Q: What does ensemble Monte Carlo (on r2SCAN's valleys corrected by HSE06) give for Sr3(AsO4)2 in R-3m (remark: with imaginary phonons left out)?
A: The average electron velocity over the first 50 nm at 20 kV/cm is 0.06 10⁷ cm/s and the drift velocity of electrons in an electric field of 20 kV/cm is 0.063 10⁷ cm/s.

Task: estimate the Monte Carlo on r2SCAN's valleys result for AgMg2AlTe4 in I-42m (bands: r2scan, direction: fastest, kelvin: 300, field: 20, length: 50).
Answer: average electron velocity over the first 50 nm at 20 kV/cm 0.85 10⁷ cm/s and Monte Carlo electron mobility along the field 670 cm² V⁻¹ s⁻¹